First-principles data

r2SCAN and r2SCAN+rVV10 predicts that Sr₂SiSe₄ (space group Ama2) (remark: signs depend on the cell's orientation) has an electronic contribution to the Pockels coefficient r23 of 2.07 pm/V, an electronic contribution to the Pockels coefficient r51 of -1.72 pm/V, an electronic contribution to the Pockels coefficient r42 of 1.96 pm/V, an electronic contribution to the Pockels coefficient r13 of -1.75 pm/V and an electronic contribution to the Pockels coefficient r33 of 0.69 pm/V.

DFT (r2SCAN) gives Zr₃Ni₄Bi₄ (space group I4̄2m) (remark: signs depend on the cell's orientation) an electronic contribution to the Pockels coefficient r41 of 2.49 pm/V and an electronic contribution to the Pockels coefficient r63 of 2.43 pm/V.

DFT (r2SCAN) gives Ag₃SiF₇ (space group Cm) (remark: signs depend on the cell's orientation) an electronic contribution to the Pockels coefficient r31 of 1.33 pm/V, an electronic contribution to the Pockels coefficient r11 of 0.54 pm/V, an electronic contribution to the Pockels coefficient r21 of -0.50 pm/V, an electronic contribution to the Pockels coefficient r23 of 0.10 pm/V, an electronic contribution to the Pockels coefficient r51 of -0.11 pm/V and an electronic contribution to the Pockels coefficient r53 of 1.40 pm/V.

DFT (r2SCAN) gives CaZnOS (space group P6₃mc) (remark: signs depend on the cell's orientation) an electronic contribution to the Pockels coefficient r33 of 1.26 pm/V, an electronic contribution to the Pockels coefficient r13 of 0.17 pm/V and an electronic contribution to the Pockels coefficient r51 of 0.20 pm/V.

DFT (r2SCAN) predicts that Ba₅Sc₆O₁₄ (space group Cmc2₁) (remark: signs depend on the cell's orientation) has an electronic contribution to the Pockels coefficient r42 of 0.40 pm/V, an electronic contribution to the Pockels coefficient r13 of -0.47 pm/V, an electronic contribution to the Pockels coefficient r51 of -0.47 pm/V, an electronic contribution to the Pockels coefficient r23 of 0.40 pm/V and an electronic contribution to the Pockels coefficient r33 of 0.03 pm/V.

r2SCAN and r2SCAN+rVV10 gives MgSnAsP (space group I2₁2₁2₁) (remark: signs depend on the cell's orientation) an electronic contribution to the Pockels coefficient r63 of -4.01 pm/V, an electronic contribution to the Pockels coefficient r41 of -3.75 pm/V and an electronic contribution to the Pockels coefficient r52 of -3.74 pm/V.

DFT (r2SCAN) gives AgAlO2 (space group Pna21) (remark: signs depend on the cell's orientation) an electronic contribution to the Pockels coefficient r33 of 3.44 pm/V, an electronic contribution to the Pockels coefficient r23 of -0.91 pm/V, an electronic contribution to the Pockels coefficient r42 of -0.90 pm/V, an electronic contribution to the Pockels coefficient r51 of -0.68 pm/V and an electronic contribution to the Pockels coefficient r13 of -0.69 pm/V.

DFT (r2SCAN) predicts that CdBeS₂ (space group I4̄2d) (remark: signs depend on the cell's orientation) has an electronic contribution to the Pockels coefficient r63 of -1.19 pm/V and an electronic contribution to the Pockels coefficient r41 of -1.28 pm/V.

DFT (r2SCAN) predicts that MgZn₄Se₅ (space group P3m1) (remark: signs depend on the cell's orientation) has an electronic contribution to the Pockels coefficient r33 of 1.86 pm/V, an electronic contribution to the Pockels coefficient r13 of -0.87 pm/V, an electronic contribution to the Pockels coefficient r51 of -0.88 pm/V and an electronic contribution to the Pockels coefficient r22 of 0.36 pm/V.

DFT (r2SCAN) predicts that BaBr2F8 (space group I-4) (remark: signs depend on the cell's orientation) has an electronic contribution to the Pockels coefficient r51 of 0.33 pm/V, an electronic contribution to the Pockels coefficient r41 of 0.27 pm/V, an electronic contribution to the Pockels coefficient r63 of 0.23 pm/V and an electronic contribution to the Pockels coefficient r13 of 0.28 pm/V.

r2SCAN and r2SCAN+rVV10 gives Zn₅Te₄S (space group Imm2) (remark: signs depend on the cell's orientation) an electronic contribution to the Pockels coefficient r42 of -3.15 pm/V, an electronic contribution to the Pockels coefficient r23 of -3.11 pm/V, an electronic contribution to the Pockels coefficient r13 of 2.65 pm/V, an electronic contribution to the Pockels coefficient r51 of 2.67 pm/V and an electronic contribution to the Pockels coefficient r33 of -0.23 pm/V.

DFT (r2SCAN) gives NaVO₂F₂ (space group P2₁) (remark: signs depend on the cell's orientation) an electronic contribution to the Pockels coefficient r22 of 7.88 pm/V, an electronic contribution to the Pockels coefficient r12 of 0.62 pm/V, an electronic contribution to the Pockels coefficient r61 of 0.35 pm/V, an electronic contribution to the Pockels coefficient r52 of -0.21 pm/V, an electronic contribution to the Pockels coefficient r32 of -0.49 pm/V and an electronic contribution to the Pockels coefficient r43 of -0.32 pm/V.

r2SCAN and r2SCAN+rVV10 gives trigonal Se (space group P3₁21) (remark: signs depend on the cell's orientation) an electronic contribution to the Pockels coefficient r11 of -9.38 pm/V and an electronic contribution to the Pockels coefficient r41 of 0.00 pm/V.

DFT (r2SCAN) gives α-Al₄SiC₄ (remark: signs depend on the cell's orientation) an electronic contribution to the Pockels coefficient r33 of 0.66 pm/V, an electronic contribution to the Pockels coefficient r13 of 0.03 pm/V and an electronic contribution to the Pockels coefficient r51 of 0.03 pm/V.

r2SCAN and r2SCAN+rVV10 gives KZnSb (space group P-6m2) (remark: signs depend on the cell's orientation) an electronic contribution to the Pockels coefficient r22 of -4.73 pm/V.

r2SCAN and r2SCAN+rVV10 gives CsTlBr₄ (space group P2₁2₁2₁) (remark: signs depend on the cell's orientation) an electronic contribution to the Pockels coefficient r52 of 1.88 pm/V, an electronic contribution to the Pockels coefficient r63 of 1.89 pm/V and an electronic contribution to the Pockels coefficient r41 of 1.88 pm/V.

DFT (r2SCAN) gives Bi2O2(SO3) (space group P1) (remark: signs depend on the cell's orientation) an electronic contribution to the Pockels coefficient r22 of 1.03 pm/V, an electronic contribution to the Pockels coefficient r31 of -0.16 pm/V, an electronic contribution to the Pockels coefficient r21 of -0.35 pm/V, an electronic contribution to the Pockels coefficient r11 of -1.28 pm/V, an electronic contribution to the Pockels coefficient r51 of 0.39 pm/V and an electronic contribution to the Pockels coefficient r61 of 0.04 pm/V.

r2SCAN and r2SCAN+rVV10 gives Zn₂SnSe₄ (space group I4̄2m) (remark: signs depend on the cell's orientation) an electronic contribution to the Pockels coefficient r63 of 4.17 pm/V and an electronic contribution to the Pockels coefficient r41 of 4.05 pm/V.

DFT (r2SCAN) predicts that CaYAlO₄ (space group I4mm) (remark: signs depend on the cell's orientation) has an electronic contribution to the Pockels coefficient r33 of -0.68 pm/V, an electronic contribution to the Pockels coefficient r13 of 0.38 pm/V and an electronic contribution to the Pockels coefficient r51 of 0.37 pm/V.

DFT (r2SCAN) predicts that LaHfF₇ (space group P2₁) (remark: signs depend on the cell's orientation) has an electronic contribution to the Pockels coefficient r22 of 0.14 pm/V, an electronic contribution to the Pockels coefficient r32 of -0.02 pm/V, an electronic contribution to the Pockels coefficient r52 of -0.04 pm/V, an electronic contribution to the Pockels coefficient r43 of -0.02 pm/V, an electronic contribution to the Pockels coefficient r61 of -0.05 pm/V and an electronic contribution to the Pockels coefficient r12 of -0.05 pm/V.

r2SCAN and r2SCAN+rVV10 gives Sr₄OBr₆ (space group P6₃mc) (remark: signs depend on the cell's orientation) an electronic contribution to the Pockels coefficient r51 of -0.10 pm/V, an electronic contribution to the Pockels coefficient r13 of -0.10 pm/V and an electronic contribution to the Pockels coefficient r33 of 0.12 pm/V.

DFT (r2SCAN) predicts that AgGaGeS4 (space group I-4) (remark: signs depend on the cell's orientation) has an electronic contribution to the Pockels coefficient r41 of 2.36 pm/V, an electronic contribution to the Pockels coefficient r63 of 2.36 pm/V, an electronic contribution to the Pockels coefficient r51 of -1.00 pm/V and an electronic contribution to the Pockels coefficient r13 of -1.00 pm/V.